Compound, Space group, Theory, Remark, Result
RbBi2F8, #12, r²SCAN, -, total spin moment 0.00 μB per formula unit
Mn2Pd6Sb, #12, r²SCAN, -, total magnetic moment 0.00 μB per formula unit
hafnium pyroarsenate, #15, r²SCAN, -, total magnetic moment 0.00 μB per formula unit
Sr2RuSnO6, #225, GGA-PBEsol, other calculations of this phase find no net moment, magnetic moment 2.01 μB per formula unit
ScInO3, #185, HSE, -, net moment per formula unit 0.00 μB
CsLiTiSe3, #36, r²SCAN+rVV10, -, magnetic moment per formula unit 0.00 μB
BaAu2SnTe4, #23, r²SCAN, -, net moment 0.00 μB/formula unit
manganese orthogermanate, #62, r²SCAN+U, -, magnetic moment per formula unit 0.00 μB
Cs2UI6, #225, MS-B86bl, other calculations of this phase find no net moment, magnetic moment 2.00 μB/formula unit
NdY2Ta3O12, #15, r²SCAN, 4f moments left out, total spin moment 0.00 μB/formula unit
BaTe2Cl, #63, optB86b-vdW, -, total spin moment 0.00 μB/formula unit
BaVO2H, P4/mmm, AM05, other calculations of this phase find no net moment, net magnetisation per formula unit 1.82 μ_B
TlVI4, #2, r²SCAN+U+rVV10, -, total magnetic moment per formula unit 2.00 μB
KBaSeF, #129, HSE, -, net moment 0.00 μB/formula unit
holmium tritelluride, #4, r²SCAN+D4, 4f moments left out, net magnetisation per formula unit 0.00 μ_B
Sn2As, R-3m, rev-vdW-DF2, -, magnetic moment 0.00 μB/formula unit
K3PaTi2Te6, #12, r²SCAN+rVV10, -, magnetic moment 4.00 μB/formula unit
Cu3NCl2I, Pm, TASK, another spin order may be lower, magnetic moment 1.31 μB per formula unit
PuSF, #129, r²SCAN, -, magnetic moment 5.00 μB/formula unit
LiSr2CoN2, #136, r²SCAN, -, total magnetic moment 2.00 μB per formula unit
AgAl2Si2As5, #4, r²SCAN, -, total spin moment 0.00 μB per formula unit
Mg2VO4, Imma, r²SCAN, -, magnetic moment per formula unit 0.00 μB
Co4GeSi, #123, DFT-LDA, another spin order may be lower, total spin moment per formula unit 0.73 μB
Tm2ScAs2, #127, GGA-PBE, 4f moments left out, magnetic moment 0.00 μB/formula unit
MgFeO2, #123, LAK, another spin order may be lower, total magnetic moment 4.0 μB per formula unit
InGeSb, #156, r²SCAN+rVV10, -, total spin moment 0.00 μB per formula unit
Cr2CoGa, #131, r²SCAN, -, net magnetisation per formula unit 1.29 μ_B
Ca2MnGaO5, Pnma, r²SCAN, the magnetic order is undecided, net magnetisation per formula unit 4.00 μ_B
MnCoB2, Pmn21, DFT-LDA, other calculations of this phase find no net moment, total magnetic moment per formula unit 1.76 μB
KLaRu2O6, #44, r²SCAN, -, total spin moment 4.0 μB/formula unit
ScTiCu4Ga2, #123, rMS-RPBEl, another spin order may be lower, total magnetic moment 0.99 μB per formula unit
chromium(III) fluoride, #167, vdW-DF3-opt2, in its own antiferromagnetic order, total magnetic moment per formula unit 0.00 μB